Calculations on silver tetrachloroaurate (AgAuCl4) (C2/c) with r2SCAN+rVV10 yield a volume of the conventional unit cell (Z = 4) of 575.5 Å³. Calculations on NiCu2Al (P2/m) with PBE yield a volume of the conventional unit cell of 48.86 Å³, a number of formula units Z of 1 and a volume per atom of 12.22 Å³. With r2SCAN, we obtain for stannite-type copper magnesium tin sulfide a volume of the conventional unit cell of 329.1 Å³ and a number of formula units Z of 2. With r2SCAN, we obtain for Na4Fe3AlO8 (P1) a volume of the conventional unit cell (Z = 1) of 211.0 Å³. Calculations on NiCo2CuAl4 (R-3m) with MACE-MPA-0 (machine-learned potential) yield a volume of the conventional unit cell (hexagonal axes) of 287.3 Å³ and a number of formula units Z of 3. Calculations on SnP2O4F5 (I4/m) with r2SCAN+rVV10 yield a volume of the conventional unit cell (48 atoms) of 813.6 Å³. Calculations on WMoN (I-4m2) with PET-OMAD-S (machine-learned potential) yield a volume of the conventional unit cell of 142.3 Å³, a number of formula units Z of 4 and a volume per atom of 11.86 Å³. With PET-OMAD-S (machine-learned potential), we obtain for ordered Sc1.5Al0.5BN3 (Cm) a volume of the conventional unit cell of 296.1 Å³ and a number of atoms in the cell of 24. With r2SCAN+U, we obtain for MnPdIrO6 (P-31c) a volume of the conventional unit cell of 195.3 Å³ and a number of formula units Z of 2. Calculations on KH2N (P21/m) with AM05 yield a volume of the conventional unit cell (Z = 2) of 108.9 Å³. With r2SCAN+SOC, we obtain for SrCaSb (I4/mmm) a volume of the conventional unit cell of 414.8 Å³ and a number of atoms in the cell of 12. Calculations on TiMoS2Te2 (P-6m2) with optPBE-vdW yield a volume of the conventional unit cell of 137.1 Å³, a number of formula units Z of 1 and a volume per atom of 22.84 Å³. Calculations on Ba2CuTeO6 (C2/m) with r2SCAN+U yield a volume of the conventional unit cell of 569.2 Å³ and a number of formula units Z of 4. Calculations on NbMo5N6 (P-3m1) with PET-OMat-S (machine-learned potential) yield a volume of the conventional unit cell of 122.6 Å³ and a number of atoms in the cell of 12. Calculations on Cs2CuBeF6 (P21/m) with r2SCAN yield a volume of the conventional unit cell of 419.6 Å³ and a number of formula units Z of 2. With PBEsol, we obtain for Pb2FeTaO6 (Pmm2) (remark: not the ground state) a volume of the conventional unit cell (10 atoms) of 126.1 Å³. Calculations on zirconium silicate (ZrSiO4) (C2) with PBE+U yield a volume of the conventional unit cell of 539.8 Å³, a number of formula units Z of 4 and a volume per atom of 22.49 Å³. Calculations on Cs2Cd2Cl3Br3 (P-6m2) with PET-OMAD-S (machine-learned potential) yield a volume of the conventional unit cell of 319.3 Å³, a number of formula units Z of 1 and a volume per atom of 31.93 Å³. Calculations on Ca3Ag3PAs2 (P-6) with PET-OMat-S (machine-learned potential) yield a volume of the conventional unit cell of 191.8 Å³, a number of formula units Z of 1 and a volume per atom of 21.31 Å³. Calculations on Zn2ZrO4 (Imma) with HISS yield a volume of the conventional unit cell of 328.5 Å³ and a number of formula units Z of 4. Calculations on RbNaCO3 (P63/mmc) with r2SCAN yield a volume of the conventional unit cell (Z = 2) of 166.7 Å³ and a volume per atom of 13.89 Å³. Calculations on ScPdAg (Fmm2) with HSEsol yield a volume of the conventional unit cell (Z = 4) of 206.8 Å³ and a volume per atom of 17.24 Å³. With SevenNet-l3i5 (machine-learned potential), we obtain for Re5FeCo4 (P4/mmm) a volume of the conventional unit cell of 128.3 Å³ and a number of atoms in the cell of 10. Calculations on AlB5N6 (Amm2) with GFN1-xTB (tight binding) (remark: doubtful: it relaxed to a cell whose proportions differ from the given one's by over 8%) yield a volume of the conventional unit cell (Z = 2) of 262.7 Å³ and a volume per atom of 10.95 Å³. Calculations on RbNaTaCl6 (P-31c) with r2SCAN+rVV10 yield a volume of the conventional unit cell of 551.9 Å³ and a number of atoms in the cell of 18. Calculations on RhAl3 (P63/mmc) with PBEsol yield a volume of the conventional unit cell of 121.0 Å³ and a number of formula units Z of 2. With PBEsol, we obtain for LaIn3 (Pm-3m) a volume of the conventional unit cell of 103.5 Å³, a number of formula units Z of 1 and a volume per atom of 25.88 Å³. With r2SCAN+D3(BJ), we obtain for TiNbSe4 (P2/m) a volume of the conventional unit cell (6 atoms) of 131.0 Å³. With MACE-MPA-0 (machine-learned potential), we obtain for Ba2Sn3O8 (C2/m) a volume of the conventional unit cell (Z = 2) of 436.0 Å³ and a volume per atom of 16.77 Å³. Calculations on Bi2TiAlO6 (I4mm) with MACE-MPA-0 (machine-learned potential) (remark: doubtful: it relaxed to a cell whose proportions differ from the given one's by over 8%) yield a volume of the conventional unit cell of 265.9 Å³ and a number of atoms in the cell of 20. With r2SCAN+rVV10, we obtain for Au3InBi (Pm) a volume of the conventional unit cell of 426.0 Å³ and a number of atoms in the cell of 20. Calculations on ordered GaTe0.5Se0.5 (P63mc) with HSE06+D3 yield a volume of the conventional unit cell (8 atoms) of 223.4 Å³.